LaMg7Al5 (Imm2) was studied in DFT (r2SCAN), where its plasma frequency ω_p equals 4.72 eV, its v_F,rms equals 6.95 ×10⁵ m/s, its ρ_0λ product equals 16.3 ×10⁻¹⁶ Ω m², its lowest plasma frequency ω_p equals 3.95 eV, its Drude plasma energy (maximum over directions) equals 5.59 eV and its ρ × λ (best axis) equals 12.5 ×10⁻¹⁶ Ω m².